{"formula": "molybdenum(III) chloride (MoCl3)", "sg": "C2/m, No. 12", "xc": "HSE", "magnetic moment [Bohr magnetons per atom]": 0.00}